Ba2MgPd2Al (Ibam) | r2SCAN+rVV10 | mean Ba Bader volume 33.8 Å³ | mean Mg Bader volume 7.5 Å³ | mean Pd Bader volume 39.7 Å³ | mean Al Bader volume 11.0 Å³
Sr-Pd-Ga compound SrPdGa (P21/c) | r2SCAN meta-GGA | mean Sr Bader volume 20.1 Å³ | mean Pd Bader volume 27.7 Å³ | mean Ga Bader volume 23.5 Å³
Pt-Ga compound Pt3Ga (I4/mcm) | r2SCAN meta-GGA | mean Pt Bader volume 16.6 Å³ | mean Ga Bader volume 9.9 Å³
KCuHfSe2S (Cmcm) | r2SCAN meta-GGA | mean K Bader volume 20.5 Å³ | mean Cu Bader volume 13.1 Å³ | mean Hf Bader volume 12.9 Å³ | mean Se Bader volume 32.6 Å³ | mean S Bader volume 25.3 Å³
Pa3TeI7 (P3m1) | r2SCAN+rVV10 | mean Pa Bader volume 24.4 Å³ | mean Te Bader volume 44.4 Å³ | mean I Bader volume 44.9 Å³
C15H13N3 (P21) | r2SCAN+rVV10 | mean C Bader volume 10.9 Å³ | mean H Bader volume 6.3 Å³ | mean N Bader volume 12.5 Å³
silver gallium aluminum oxide (Ag2GaAlO4) (I-4) | r2SCAN meta-GGA | mean Ag Bader volume 18.7 Å³ | mean Ga Bader volume 8.3 Å³ | mean Al Bader volume 3.5 Å³ | mean O Bader volume 13.8 Å³
La3Cu2Zn2As4 (P-3m1) | r2SCAN meta-GGA | mean La Bader volume 23.0 Å³ | mean Cu Bader volume 16.8 Å³ | mean Zn Bader volume 15.1 Å³ | mean As Bader volume 26.2 Å³